First-principles data

Crystal & Space group & Case & Functional & Remark & Result \\
\hline
Sn$_{2}$OF$_{2}$ & #12 & electrons & r2SCAN with spin–orbit coupling & - & thermoelectric power at 900 K and a carrier density of 1e+18 cm⁻³ -687 μV/K; thermoelectric power at 900 K and a carrier density of 1e+19 cm⁻³ -490 μV/K; thermoelectric power at 900 K and a carrier density of 1e+20 cm⁻³ -299 μV/K; thermoelectric power at 900 K and a carrier density of 1e+21 cm⁻³ -137 μV/K \\
In$_{4}$Al$_{2}$P$_{3}$As$_{3}$ & #156 & at 4 GPa & r2SCAN & - & volume per atom 24 Å³/atom \\
Mg$_{2}$Cu$_{3}$Zn & #166 & - & r2SCAN & - & magnetic moment 0.0 μB per atom \\
Zn$_{3}$Al & #221 & - & HSE12s & - & calculated band-gap energy 0.0 eV \\
YSb (100)/B$_{2}$O$_{3}$ (01$\bar{1}$1) & - & - & r2SCAN+rVV10 & this method failed a lab check: work of separation & work of separation 0.56 J m-2 \\
Sr$_{2}$PtCuIn$_{4}$ & #38 & - & r2SCAN & - & N(E$_{F}$) including spin-orbit coupling 0.40 per eV per atom \\
Al$_{2}$NP & #156 & - & PET-OMAD-S (machine-learned potential) & - & elastic modulus C$_{44}$ 52.98 GPa; Hill-averaged Poisson ratio 0.308; Vickers hardness (empirical model) 7.692 GPa; polycrystalline longitudinal elastic wave velocity v$_{l}$ 8.172 km/s; isotropic aggregate V$_{S}$ 4.302 km/s; Debye temperature (elastic) 581.7 K \\
InTe & #166 & point defect F$_\text{Te}$, in the growth that favours it most & r2SCAN+rVV10 with HSE06 band edges & - & formation energy with the Fermi level at midgap 1.15 eV \\
ScCrZn$_{4}$ & #216 & - & r2SCAN with spin–orbit coupling & - & spin-only saturation magnetization μ₀M_s 0.38 T \\
Mg$_{3}$RhAu & #63 & - & r2SCAN & - & R(450 nm) 55 %; R(550 nm) 52 %; R(633 nm) 57 %; R(650 nm) 59 % \\
CaFe$_{2}$Ga$_{3}$ & #63 & - & r2SCAN & - & maximum local spin magnetic moment μ$_{spin}$ within a sphere 2.60 Bohr magnetons; energy difference E$_{non}$-AM − E$_{AM}$ between the most stable non-altermagnetic and altermagnetic orders -399 meV per magnetic atom \\
Cs$_{2}$S$_{5}$O$_{16}$ & #4 & - & r2SCAN & - & hull distance 0.0 meV per atom; cohesive energy 4.16 eV atom⁻¹; mass per unit volume 2.96 g/cm³ \\
GeO & P212121 & - & r2SCAN & - & bulk modulus B$_{0}$ 30 GPa \\
TaMoPt$_{2}$Al$_{4}$ & #47 & - & HSE06 & - & volume per atom 15 Å³/atom \\
RbP5 & Pmc21 & - & r2SCAN+rVV10 & - & energy separation ΔE to the next valence band 0.00 eV \\
Sc$_{4}$In$_{3}$Al(001) surface & #123 & top layer Sc, then Al and, on the other side, top layer In, then Sc, In, Sc and In & r2SCAN & - & mean specific surface energy 1.54 J m-2; directionally averaged mean tensile surface stress f 0.4 N/m \\
ZrNiB4 & Cmmm & (110) surface, 11.2 Å film & PBEsol & - & workfunction 5.4 eV \\
CrNi6Sn & P4/mmm & +2% uniaxial strain along [001] & PET-OMat-S (machine-learned potential) & - & E$_{strained}$ − E$_{unstrained}$ 2.195 meV per atom; uniaxial normal stress (compression negative) 2.990 GPa \\
Ca$_{2}$AgIn & #225 & - & r2SCAN & - & CIELAB lightness L* 67; CIELAB a* 5; CIELAB b* (+ yellow, − blue) -17; colour coordinate C* (CIELAB) 18 \\
NaSr$_{2}$Cd$_{2}$Sb$_{3}$ & #62 & - & r2SCAN+rVV10 & - & hull distance 0.0 meV per atom; cohesive energy 2.82 eV atom⁻¹; mass per unit volume 5.38 g/cm³; SOC-corrected formation energy -0.813 eV atom⁻¹ \\
Mg$_{3}$PCl$_{3}$ & #6 & - & HSE06 & - & lowest zone-center optical phonon frequency (negative if imaginary) 65.30 cm-1 \\
Ir$_{5}$PdAl$_{6}$ & #65 & - & r2SCAN & - & (ρλ)_max (worst transport axis) 28.1 ×10⁻¹⁶ Ω m² \\
Ti4RuIr3 & Fmmm & - & r2SCAN & - & CIELAB lightness L* 78; CIELAB a* -2; CIELAB b* (+ yellow, − blue) -3; colour coordinate C* (CIELAB) 3 \\
PbSb$_{2}$Te$_{4}$ & #166 & - & AMSET without the carriers' screening of phonons (r2SCAN's bands fitted to HSE06's, with spin-orbit coupling) & - & n-type Seebeck coefficient S (10¹⁹ cm⁻³, 900 K, AMSET) -151 μV/K; electron POP scattering rate at 900 K (undoped crystal) 84.3 per ps; POP share of the total electron scattering rate at 900 K (pure crystal) 89 %; electron conductivity σ$_{n}$ at 900 K (10¹⁹ electrons/cm³, AMSET) 248 S/cm \\
Hf$_{3}$TiRu$_{4}$ & #229 & spin-orbit: if heavy & Ziman's formula (on r2SCAN's electron-phonon coupling, with PBEsol's spin-orbit correction) & - & temperature coefficient of the phonon-limited resistivity at room temperature (r2SCAN, with any spin-orbit correction) 0.375 % per K \\
Y4RuGa & C2/c & - & r2SCAN & - & V$_{zz}$(Ru) -13.5 ×10²¹ V/m²; electric field gradient asymmetry η at the ruthenium nucleus 0.66; magnitude of e²qQ/h at the Ru site 150 MHz; frequency of the uppermost Ru NQR line 42.0 MHz; V$_{zz}$(Ga) 6.72 ×10²¹ V/m²; electric field gradient asymmetry η at the gallium nucleus 0.10 \\
ZrIr3Al2 & P4/mmm & - & r2SCAN & - & Bader partial charge averaged over Zr sites 1.67 e; Bader partial charge averaged over Ir sites -2.06 e; Bader partial charge averaged over Al sites 2.25 e \\
MnAmS$_{3}$ & #62 & - & r2SCAN & - & Mn-site μ$_{spin}$ magnitude (incl. SOC) 3.65 Bohr magnetons; Am-site μ$_{spin}$ magnitude (incl. SOC) 5.91 Bohr magnetons; S-site μ$_{spin}$ magnitude (incl. SOC) 0.12 Bohr magnetons; total spin magnetic moment with spin-orbit coupling 9.84 μB per formula unit \\
GaAl$_{2}$N$_{3}$ & #9 & - & r2SCAN & - & calculated change in the smallest direct energy gap per unit volumetric strain -8.22 eV; bulk modulus of elasticity 206 GPa \\
Co4Al3Ge & Pmmm & - & r2SCAN & - & volume per atom 12 Å³/atom \\
NaInGe$_{2}$O$_{6}$ pyroxene & - & - & GW (G₀W₀@r2SCAN) & - & calculated direct band gap 5.53 eV; spectral weight of the quasiparticle peak at the VBM 0.78; QP renormalization factor Z$_{CBM}$ 0.84; calculated E$_{g}$ (with SOC) 5.31 eV; calculated lowest direct bandgap including spin-orbit interaction 5.54 eV \\
C$_{19}$H$_{14}$F$_{2}$O$_{5}$ & #2 & - & r2SCAN+rVV10 shifted to the HSE06 gap & - & refractive index n at 20° from [010] (λ = 589 nm) 1.61; 589 nm refractive index along an indicatrix axis inclined at 42° to a 1.85; n(589 nm) at 30° from c 1.98 \\